* RuPoBr<sub>6</sub> in R-3, rhombohedral: r2SCAN+rVV10 unit-cell volume (hexagonal axes) 663.1 Å³, number of atoms in the cell 24
* strontium aluminum silicide (SrAl<sub>2</sub>Si<sub>2</sub>) in P-3m1, trigonal: vdW-DF-C09 conventional cell volume 111.8 Å³, number of atoms in the cell 5
* Ni3WO6 in R3: PET-OMat-S (machine-learned potential) volume of the conventional unit cell (hexagonal axes, Z = 3) 320.9 Å³, volume per atom 10.70 Å³
* Ti3ON in R3c: r2SCAN+rVV10 unit-cell volume (hexagonal axes) 331.2 Å³, number of atoms in the cell 30